r²SCAN+rVV10 predicts that HgPuI3 in P-1 has a net moment of 0.00 μB/atom. DFT (r2SCAN) predicts that Th3NiSi2 in Pnma (remark: the magnetic order is undecided) has a net moment of 0.05 μB/atom. DFT-PBEsol predicts that Ni2Co3 in R-3m has a net moment of 1.23 μB/atom. In experiments on Co0.6Ni0.4 (alloy, Fm-3m), the saturation moment per atom is 1.33 μB. DFT (r2SCAN) gives Ti3Mg2 in R-3m (under biaxial strain of -2.4% in the (0001) plane) a net moment of 0.41 μB/atom.